DFT results

DFT-r2SCAN predicts that cubic GdSn3 (Pm-3m, no. 221) has a volume of the conventional unit cell of 104.1 Å³ and a number of formula units Z of 1.

r2SCAN+rVV10 predicts that monoclinic Sn2PtS3Se3 (Cm, no. 8) has a unit cell volume (Z = 2) of 417.8 Å³.

r2SCAN+SOC gives trigonal BaCaZn2In2 (P-3m1, no. 164) a unit cell volume of 163.8 Å³ and a number of formula units Z of 1.

DFT-HSE06 predicts that tetragonal Ti3Cu4 (I4/mmm, no. 139) has a unit cell volume (Z = 2) of 194.4 Å³ and a volume per atom of 13.88 Å³.